[r2SCAN] HgCdF5 (space group C2/c): volume of the unit cell (Z = 4) = 470.4 Å³
[PBEsol] BaPdRhCd (space group Pmn21): unit cell volume = 197.5 Å³, number of formula units Z = 2
[PET-OMat-S (machine-learned potential)] MgCu3O4 (space group P3m1): cell volume V (8 atoms) = 94.20 Å³
[r2SCAN] Al6P5As (space group Pmm2): conventional cell volume (Z = 1) = 251.1 Å³
[BEEF-vdW] Th3N4 (space group R-3m): unit-cell volume (hexagonal axes, Z = 3) = 361.2 Å³
[HSE06] Sr4SbBr5 (space group C2/m): cell volume (20 atoms) = 788.8 Å³, volume per atom = 39.44 Å³
[PBEsol] CaC2N2SeS (space group P-1) (remark: doubtful: it relaxed to a cell whose proportions differ from the given one's by over 8%): cell volume V (Z = 2) = 245.5 Å³, volume per atom = 17.54 Å³
[HSE06] LiAg(OH)2 (space group C2): volume of the conventional unit cell (12 atoms) = 131.5 Å³
[r2SCAN] ZrTiGe2O8 (space group I-4): unit cell volume = 239.3 Å³, number of formula units Z = 2
[PBEsol] laurionite-type HPbOI: cell volume = 335.7 Å³, number of formula units Z = 4, volume per atom = 20.98 Å³
[r2SCAN] Ta2W (space group I4/mmm): volume of the conventional unit cell (Z = 2) = 103.4 Å³, volume per atom = 17.23 Å³
[PET-MAD-S 1.6 (machine-learned potential)] SnCd2Te3 (space group I4/mmm): conventional cell volume (12 atoms) = 353.9 Å³
[r²SCAN+D4] Bi3CdO5I (space group P-1): unit cell volume = 385.8 Å³, number of formula units Z = 2, volume per atom = 19.29 Å³
[r2SCAN] UCu5Sn (space group P63/mmc): unit-cell volume = 432.9 Å³, number of formula units Z = 4, volume per atom = 15.46 Å³
[PBE] Cs5GdO4 (space group R3): unit cell volume (hexagonal axes, Z = 3) = 991.8 Å³, volume per atom = 33.06 Å³
[r²SCAN+rVV10] RaThBr6 (space group C2/m): volume of the unit cell = 1082 Å³, number of atoms in the cell = 32, volume per atom = 33.82 Å³